Simulation summary

K2Co3V2O8(OH)2 in C2/m, at 300 K; r²SCAN+U; median velocity of phonons carrying heat along the worst-conducting direction 2.1 km s⁻¹; median lifetime of the phonons responsible for heat conduction along the hardest heat-flow direction 13 ps
SnB2O3F2 in P31m, trigonal, temp. 600 K; r²SCAN+rVV10; median phonon group velocity (heat-carrying modes, κ_max direction) 2.4 km s⁻¹; median relaxation time τ of the heat carriers in the direction of maximum thermal conductivity 3.0 ps
BaSnTeO6 in P-31c, trigonal, temp. 300 K; r²SCAN; median velocity of phonons carrying heat along the worst-conducting direction 1.8 km s⁻¹; median lifetime of the phonons responsible for heat conduction along the hardest heat-flow direction 15 ps
BaTm2O4 in Pnma, orthorhombic, temp. 300 K; r²SCAN; median velocity of phonons carrying heat along the worst-conducting direction 2.1 km s⁻¹; median lifetime of the phonons responsible for heat conduction along the hardest heat-flow direction 27 ps
Ba3FeSbO7 in I4mm, tetragonal, temp. 300 K; r²SCAN+U; median phonon group velocity (heat-carrying modes, κ_max direction) 2.2 km s⁻¹; median relaxation time τ of the heat carriers in the direction of maximum thermal conductivity 11 ps
Ge2SiAs3 in C2/m, at 600 K; r²SCAN+rVV10; median velocity of phonons carrying heat along the worst-conducting direction 0.81 km s⁻¹; median lifetime of the phonons responsible for heat conduction along the hardest heat-flow direction 34 ps
KMnPO3F3 in P2_1/c, monoclinic, temp. 300 K; r²SCAN+U; median velocity of phonons carrying heat along the worst-conducting direction 1.7 km s⁻¹; median lifetime of the phonons responsible for heat conduction along the hardest heat-flow direction 4.4 ps
KAlTe2 in I4/mcm, tetragonal, temp. 600 K; r²SCAN+rVV10; median phonon group velocity (heat-carrying modes, κ_max direction) 1.5 km s⁻¹; median relaxation time τ of the heat carriers in the direction of maximum thermal conductivity 3.7 ps